First-principles data

r2SCAN meta-GGA gives a (010)-oriented CoGa2Al surface in Cmcm (Al termination above 2 Ga) a γ_surf of 1.28 J/m^2. r2SCAN+rVV10 predicts that the (310) surface of PdIn3Sn4 in I4/mmm (remark: perhaps lowered by a distortion) has a γ_surf of 0.25 J/m^2. r2SCAN+rVV10 gives a (001)-oriented LaAcO2Te surface in I4mm a γ_surf of 0.90 J/m^2. PBEsol+D3(BJ) predicts that a (001)-oriented aluminium phosphide surface in P42/mnm (15.6 Å thick film) (remark: doubtful: it includes the strain energy of another functional's geometry) has a γ_surf of 1.18 J/m^2. r2SCAN+U gives a (100)-oriented Cs2KFeF6 double perovskite surface (a half layer of Cs termination above F) a γ_surf of 0.43 J/m^2. r2SCAN meta-GGA predicts that the (110) surface of BaRe2Si2 in Fddd (remark: perhaps lowered by a distortion) has a γ_surf of 1.15 J/m^2. r2SCAN meta-GGA gives the (210) surface of Rb2NaBiF6 in Fm-3m a γ_surf of 0.30 J/m^2. r2SCAN+SOC gives the (110) surface of Sc2RuIr in Fm-3m (6.7 Å film) a γ_surf of 2.26 J/m^2. r2SCAN meta-GGA gives the (20-1) surface of Sc7HfV7O28(CO4) in Cm a γ_surf of 0.58 J/m^2. r2SCAN meta-GGA gives a (30-31)-oriented ScNi6Ge4 surface in P-6m2 (without spin polarization) a γ_surf of 1.57 J/m^2. r2SCAN+U gives a (103)-oriented CaMn2F6 surface in P42/mnm a γ_surf of 0.61 J/m^2. r2SCAN+rVV10 gives the (0001) surface of Rb2LaSb4O12F in R-3 (remark: may be polar) a γ_surf of 0.73 J/m^2. r2SCAN meta-GGA predicts that the (111) surface of Mn2FeGa in P4/mmm has a γ_surf of 1.69 J/m^2. HISS+SOC predicts that a (110)-oriented TiRhCuSn surface in F-43m (8.8 Å thick film) (remark: doubtful: it includes the strain energy of another functional's geometry) has a γ_surf of 1.76 J/m^2. r2SCAN+rVV10 gives a (112)-oriented famatinite-type Cu3SbSe4 surface a γ_surf of 0.45 J/m^2. r2SCAN+rVV10 predicts that a (150)-oriented CsLa2Ag3Te5 surface in Cmcm (remark: perhaps lowered by a distortion) has a γ_surf of 0.42 J/m^2. GGA-PBEsol predicts that a (11-20)-oriented Cd2In2O5 surface in R3m (7.1 Å thick film) has a γ_surf of 0.84 J/m^2. r2SCAN meta-GGA predicts that a (011)-oriented Cs2Na3WAs3Se surface in P21/c has a γ_surf of 0.29 J/m^2. HSE06 hybrid DFT gives the (001) surface of Nb2W8Mo in C2/m (6.8 Å film) (remark: doubtful: it includes the strain energy of another functional's geometry) a γ_surf of 3.95 J/m^2. MACE-MPA-0 (machine-learned potential) predicts that the (010) surface of Mg2La3Pt2AuIn in Amm2 (6.6 Å film) has a γ_surf of 0.96 J/m^2. r2SCAN meta-GGA predicts that a (01-11)-oriented Th2PO2 surface in P-3m1 has a γ_surf of 0.78 J/m^2. r2SCAN meta-GGA predicts that the (10-11) surface of BaMg2P2 in P-3m1 has a γ_surf of 0.52 J/m^2. r2SCAN+rVV10 predicts that a (100)-oriented RuIr4 surface in I4/m (15.1 Å thick film) has a γ_surf of 4.03 J/m^2. r2SCAN meta-GGA gives a (0001)-oriented Ba2SrTeO6 surface in R-3 a γ_surf of 1.08 J/m^2.